C6H10Br4FeN2 in P2_1/m
functional: r2SCAN+rVV10
conventional cell volume: 605.8 Å³
number of atoms in the cell: 46

ZrNb3 in P4/nmm
functional: r2SCAN
conventional cell volume: 154.4 Å³
number of atoms in the cell: 8

Ni21B6Ge2 in Fm-3m
functional: PBE
conventional cell volume: 1144 Å³
number of formula units Z: 4

LaAg2Sn2 in I4/mmm
functional: r2SCAN
conventional cell volume: 246.9 Å³
number of formula units Z: 2

BaCaAg2TeSF2 in Imm2
functional: r2SCAN
conventional cell volume: 677.5 Å³
number of atoms in the cell: 32

Nb2Pb in I4/mmm
functional: r2SCAN
conventional cell volume (Z = 2): 119.3 Å³

MnFeBO4 in Pnma
functional: r2SCAN+U
conventional cell volume (28 atoms): 276.1 Å³

CsCl-type LuPd in Pm-3m
functional: optB86b-vdW
conventional cell volume (2 atoms): 39.64 Å³

NdAlO3 in R-3c
functional: PBE
conventional cell volume (hexagonal axes): 323.4 Å³
number of atoms in the cell: 30

KF·2H2O in Pmc21
functional: r2SCAN+rVV10
conventional cell volume (Z = 2): 178.9 Å³

Hf6CoRu5 in Immm
functional: r2SCAN
conventional cell volume (Z = 2): 402.0 Å³

AgPt3Au2 in C2
functional: EAM (force field)
conventional cell volume (Z = 2): 187.4 Å³
volume per atom: 15.62 Å³

orthorhombic MgGeN2 in Pna21
functional: SevenNet-l3i5+D3(BJ) (machine-learned potential)
conventional cell volume (Z = 4): 188.9 Å³

SnSi5C6 in P3m1
functional: PBE
conventional cell volume: 137.0 Å³
number of formula units Z: 1

3R delafossite CuYO2
functional: PBEsol
conventional cell volume (hexagonal axes): 180.4 Å³
number of formula units Z: 3
volume per atom: 15.04 Å³

Sc3AlN4 in Pm-3m
functional: rSCAN
conventional cell volume: 85.94 Å³
number of formula units Z: 1

CoNiCu in P4mm
functional: SevenNet-0 (machine-learned potential)
conventional cell volume (Z = 2): 67.57 Å³
volume per atom: 11.26 Å³

Cu2WS2Se2 in P2
functional: PET-OMat-S+D3(BJ) (machine-learned potential)
conventional cell volume: 152.3 Å³
number of formula units Z: 1

La2ScTiO6 in Pm
functional: PET-OMat-S (machine-learned potential)
conventional cell volume (Z = 1): 158.6 Å³

TmV6Sn6 in P6/mmm
functional: r2SCAN
conventional cell volume: 237.8 Å³
number of formula units Z: 1

TiVRhPt in Pmmm
functional: HSE06
conventional cell volume: 56.83 Å³
number of formula units Z: 1
volume per atom: 14.21 Å³

Sn3Ge7Pb6 in R3m
functional: PBEsol
conventional cell volume (hexagonal axes): 1518 Å³
number of formula units Z: 3

smithsonite (ZnCO3)
functional: SevenNet-l3i5+D3(BJ) (machine-learned potential)
conventional cell volume (hexagonal axes, Z = 6): 287.9 Å³

Sr3Au2Ga3 in Cmcm
functional: r2SCAN
conventional cell volume (32 atoms): 862.4 Å³

ScInAlN3 in P2_1
functional: LDA
conventional cell volume: 154.1 Å³
number of atoms in the cell: 12

Al2TeS4 in C2/m
functional: HSE06+D3
conventional cell volume: 339.7 Å³
number of atoms in the cell: 14

YKSe2 in P-3m1
functional: LDA
conventional cell volume (4 atoms): 109.0 Å³

Mg6Au5Sn in Immm
functional: r2SCAN
conventional cell volume (24 atoms): 439.4 Å³

IrTeBr in R3m
functional: LDA
conventional cell volume (hexagonal axes, 9 atoms): 221.8 Å³
volume per atom: 24.64 Å³

LaCuOSe in P4/nmm
functional: PBE
conventional cell volume (8 atoms): 146.9 Å³

BaMoSe3 in Pm-3m
functional: rMS-RPBEl
conventional cell volume: 129.2 Å³
number of atoms in the cell: 5

Ag3AuI4 in P3m1
functional: PET-OMAD-S+D3(BJ) (machine-learned potential)
conventional cell volume (8 atoms): 225.2 Å³
volume per atom: 28.15 Å³